DFT results

formula	symmetry	method	remark	result
Na$_3$PuO$_4$	#69	PET-OMat-S (machine-learned potential)	-	unit cell volume 866.7 Å³; number of formula units Z 8
Ni3CuAl2	P3m1	EAM (force field)	doubtful: it relaxed to a cell whose proportions differ from the given one's by over 8%	cell volume (6 atoms) 76.69 Å³
C$_8$H$_6$N$_2$O$_2$Te$_4$	#2	HSE06+D3(BJ)	-	unit cell volume 304.8 Å³; number of atoms in the cell 22; volume per atom 13.85 Å³
HfTaV$_4$	#166	PW91	-	cell volume (hexagonal axes, Z = 6) 567.8 Å³
ReMoSe$_4$	#65	DFT (r2SCAN)	-	cell volume (Z = 2) 253.9 Å³; volume per atom 21.16 Å³
Sc$_2$BiSbTe$_6$	#6	rVV10	-	cell volume V (10 atoms) 327.1 Å³
Mo3Co2AsN	Fd-3m	DFT (r2SCAN)	-	volume of the conventional unit cell (112 atoms) 1351 Å³
V$_3$PO$_7$	#160	SevenNet-l3i5 (machine-learned potential)	-	unit cell volume (hexagonal axes) 409.1 Å³; number of formula units Z 3; volume per atom 12.40 Å³
SnGe$_4$Se$_6$	#12	GAM	-	unit cell volume (22 atoms) 659.4 Å³
Ba$_4$RhAu	#15	r2SCAN+rVV10	-	unit cell volume (24 atoms) 1046 Å³; volume per atom 43.59 Å³
KNiCrF6	P-31c	r2SCAN+U+rVV10	-	unit cell volume 265.3 Å³; number of formula units Z 2; volume per atom 14.74 Å³
CrB-type HfPt	-	optB88-vdW	-	unit cell volume 150.9 Å³; number of atoms in the cell 8
AuInSe$_2$	#84	r2SCAN+rVV10	-	unit cell volume 241.4 Å³; number of atoms in the cell 8
PtIr3Ge2Si2	Amm2	DFT (PBE)	-	cell volume V 236.5 Å³; number of atoms in the cell 16
Ga$_4$S$_3$Te$_3$	#12	r2SCAN+rVV10	-	unit-cell volume 480.5 Å³; number of formula units Z 2
InGaTe$_2$	#166	DFT (r2SCAN)	-	cell volume V (hexagonal axes) 333.0 Å³; number of formula units Z 3
Li2LaPd2	Fmmm	DFT (r2SCAN)	-	unit cell volume 392.3 Å³; number of atoms in the cell 20
RbLiWO$_4$	#9	DFT (r2SCAN)	-	volume of the conventional unit cell 531.4 Å³; number of formula units Z 4
MgNi$_2$O$_4$	#57	r2SCAN+U	-	cell volume V (28 atoms) 251.2 Å³
Hf$_4$Zr$_2$SiGeO$_{16}$	#115	DFT (PBEsol)	-	unit cell volume 292.6 Å³; number of atoms in the cell 24
Mg2Ta2O5	P-1	DFT (r2SCAN)	-	unit cell volume 603.7 Å³; number of formula units Z 6
Ba$_3$Sb$_2$P$_4$	#14	DFT (r2SCAN)	-	cell volume 1665 Å³; number of atoms in the cell 54
Hf$_5$Te$_6$Se$_2$	#12	MACE-MPA-0 (machine-learned potential)	-	cell volume V (Z = 2) 734.6 Å³; volume per atom 28.26 Å³
elpasolite K2NaScF6	Fm-3m	HSE06+D3	-	volume of the unit cell 591.2 Å³; number of formula units Z 4; volume per atom 14.78 Å³